Calculated properties

1. Nb2ZnBa3O9 (space group P-3m1, trigonal), Ba vacancy, 2d (1/3, 2/3, z) with z = 0.34, growth limit where the defect's ΔHf is lowest: r2SCAN with HSE06 band edges (remark: further charges may be stable) formation energy with Fermi level at valence band top (charge +4) 0.35 eV, formation energy with Fermi level at valence band top (charge +3) 0.69 eV, formation energy with Fermi level at valence band top (charge +2) 1.63 eV, formation energy with Fermi level at valence band top (charge +1) 2.89 eV, formation energy with Fermi level at valence band top (charge 0) 3.80 eV, formation energy with Fermi level at valence band top (charge -2) 5.32 eV
2. BiCa2F (space group P2_1/c, monoclinic), Sn dopant on a Bi site, Δμ at the growth limit of lowest defect ΔHf: r2SCAN+rVV10 with HSE06 band edges (remark: further charges may be stable) formation energy with Fermi level at valence band top (charge +1) 0.81 eV, formation energy with Fermi level at valence band top (charge 0) 0.54 eV, formation energy with Fermi level at valence band top (charge -1) 1.12 eV
3. α-V2O5 (space group Pmmn, orthorhombic), H interstitial, Δμ at the growth limit of lowest defect ΔHf: r2SCAN+rVV10 with HSE06 band edges formation energy with Fermi level at valence band top (charge +1) -2.25 eV, formation energy with Fermi level at valence band top (charge 0) 0.21 eV
4. CaAl2Te4 (space group P4/nbm), Mg on Al's site, site 2d at 0.75 0.25 0.5, in the growth that favours it most: r2SCAN+rVV10 with HSE06 band edges (remark: further charges may be stable) formation energy with Fermi level at valence band top (charge 0) 1.28 eV, formation energy with Fermi level at valence band top (charge -1) 1.39 eV
5. GeO (space group Pca2_1, orthorhombic), Cl dopant on an O site, Δμ at the growth limit of lowest defect ΔHf: r2SCAN+rVV10 with HSE06 band edges (remark: further charges may be stable) formation energy with Fermi level at valence band top (charge +1) 0.57 eV, formation energy with Fermi level at valence band top (charge 0) 2.20 eV, formation energy with Fermi level at valence band top (charge -1) 3.79 eV
6. cubic La2O3 (space group Ia-3), Zr on La's site, site 8a at 0 0 0, in the growth that favours it most: r2SCAN with HSE06 band edges formation energy with Fermi level at valence band top (charge +1) -3.44 eV, formation energy with Fermi level at valence band top (charge 0) 0.94 eV, formation energy with Fermi level at valence band top (charge -1) 6.18 eV
7. rock-salt CaS (space group Fm-3m), interstitial S, in the growth that favours it most: r2SCAN with HSE06 band edges formation energy with Fermi level at valence band top (charge +2) 1.76 eV, formation energy with Fermi level at valence band top (charge +1) 1.65 eV, formation energy with Fermi level at valence band top (charge 0) 2.11 eV, formation energy with Fermi level at valence band top (charge -1) 5.99 eV, formation energy with Fermi level at valence band top (charge -2) 9.08 eV
8. Zn2VN3 (space group Cmc21), V vacancy, in equilibrium with the phases into which the crystal would decompose: r2SCAN with HSE06 band edges formation energy with Fermi level at valence band top (charge -4) 15.07 eV
9. RbTmO2 (space group R-3m), Rb on Tm's site, in the growth that favours it most: r2SCAN with HSE06 band edges (remark: further charges may be stable) formation energy with Fermi level at valence band top (charge -1) 4.23 eV, formation energy with Fermi level at valence band top (charge -2) 5.97 eV
10. MgAg2SiS4 (space group I-4, tetragonal), Mg-on-Ag antisite, 2a site at x = 0, y = 0, z = 0, growth conditions giving the lowest defect formation energy: r2SCAN with HSE06 band edges formation energy with Fermi level at valence band top (charge +1) -0.66 eV, formation energy with Fermi level at valence band top (charge 0) 2.21 eV, formation energy with Fermi level at valence band top (charge -1) 5.47 eV
11. Ca4LaO10B3 (space group Cm, monoclinic), Li dopant on a Ca site, 4b position, fractional coordinates 0.13, 0.32, 0.34, optimal growth conditions for forming the defect: r2SCAN with HSE06 band edges (remark: further charges may be stable) formation energy with Fermi level at valence band top (charge 0) 1.49 eV, formation energy with Fermi level at valence band top (charge -1) 2.87 eV
12. CaP (space group P-62m), As on P's site, site 4h at 1/3 2/3 0.2, in the growth that favours it most: r2SCAN with HSE06 band edges formation energy with Fermi level at valence band top (charge +1) 0.56 eV, formation energy with Fermi level at valence band top (charge 0) 0.21 eV, formation energy with Fermi level at valence band top (charge -1) 1.19 eV, formation energy with Fermi level at valence band top (charge -2) 2.22 eV
13. AuCa2Sb (space group Fm-3m, cubic), O dopant on a Sb site, Δμ at the growth limit of lowest defect ΔHf: r2SCAN+rVV10 with HSE06 band edges formation energy with Fermi level at valence band top (charge +1) 3.00 eV, formation energy with Fermi level at valence band top (charge 0) 2.67 eV, formation energy with Fermi level at valence band top (charge -1) 2.67 eV
14. AlSiP3 (space group Pnma, orthorhombic), H interstitial, Δμ at the growth limit of lowest defect ΔHf: r2SCAN with HSE06 band edges formation energy with Fermi level at valence band top (charge +1) 0.97 eV, formation energy with Fermi level at valence band top (charge -1) 2.42 eV
15. dolomite-type MgSnB2O6, Mg-on-Sn antisite, Δμ at the growth limit of lowest defect ΔHf: r2SCAN with HSE06 band edges (remark: further charges may be stable) formation energy with Fermi level at valence band top (charge -1) 4.89 eV, formation energy with Fermi level at valence band top (charge -2) 7.42 eV
16. o-HfO2 (space group Pca2_1, orthorhombic), As interstitial, Δμ at the growth limit of lowest defect ΔHf: r2SCAN with HSE06 band edges formation energy with Fermi level at valence band top (charge +5) -5.69 eV, formation energy with Fermi level at valence band top (charge +1) 3.99 eV, formation energy with Fermi level at valence band top (charge 0) 7.93 eV, formation energy with Fermi level at valence band top (charge -1) 11.20 eV
17. BPS4 (space group I222), Si on B's site, in the growth that favours it most: r2SCAN+rVV10 with HSE06 band edges formation energy with Fermi level at valence band top (charge +1) -0.42 eV, formation energy with Fermi level at valence band top (charge 0) 1.67 eV, formation energy with Fermi level at valence band top (charge -1) 3.93 eV
18. InZn2AgS4 (space group I-42m, tetragonal), Zn-on-In antisite, Δμ at the growth limit of lowest defect ΔHf: r2SCAN with HSE06 band edges (remark: further charges may be stable) formation energy with Fermi level at valence band top (charge +1) 1.04 eV, formation energy with Fermi level at valence band top (charge -1) 1.35 eV
19. zinc-blende CdTe, Te-on-Cd antisite, Δμ at the growth limit of lowest defect ΔHf: r2SCAN+rVV10 with HSE06 band edges formation energy with Fermi level at valence band top (charge +2) 0.82 eV, formation energy with Fermi level at valence band top (charge +1) 0.97 eV, formation energy with Fermi level at valence band top (charge 0) 1.46 eV, formation energy with Fermi level at valence band top (charge -1) 2.77 eV, formation energy with Fermi level at valence band top (charge -2) 4.10 eV
20. MoErO4Cl (space group C2/m, monoclinic), Tm dopant on an Er site, Δμ at the growth limit of lowest defect ΔHf: r2SCAN with HSE06 band edges formation energy with Fermi level at valence band top (charge 0) 0.00 eV
21. CuKS (space group Pnma, orthorhombic), N dopant on a S site, Δμ at the growth limit of lowest defect ΔHf: r2SCAN+rVV10 with HSE06 band edges formation energy with Fermi level at valence band top (charge +1) 2.89 eV, formation energy with Fermi level at valence band top (charge 0) 3.03 eV, formation energy with Fermi level at valence band top (charge -1) 4.92 eV
22. chalcopyrite CdGeAs2, Li dopant on a Cd site, Δμ at the growth limit of lowest defect ΔHf: r2SCAN+rVV10 with HSE06 band edges formation energy with Fermi level at valence band top (charge 0) 0.76 eV, formation energy with Fermi level at valence band top (charge -1) 0.77 eV
23. bismuthinite (Bi2S3) (space group Pnma, orthorhombic), Bi interstitial, Δμ at the growth limit of lowest defect ΔHf: r2SCAN+rVV10 with HSE06 band edges formation energy with Fermi level at valence band top (charge +3) -1.97 eV, formation energy with Fermi level at valence band top (charge +2) -0.36 eV, formation energy with Fermi level at valence band top (charge +1) 0.72 eV
24. VAlO4 (space group P-1, triclinic), Er dopant on a vanadium site, 2i site at (0.2, 0.1, 0.84), under the growth conditions most favorable for the defect: r2SCAN with HSE06 band edges formation energy with Fermi level at valence band top (charge +4) 2.51 eV, formation energy with Fermi level at valence band top (charge +3) 1.94 eV, formation energy with Fermi level at valence band top (charge +1) 3.59 eV, formation energy with Fermi level at valence band top (charge -1) 8.12 eV, formation energy with Fermi level at valence band top (charge -2) 10.83 eV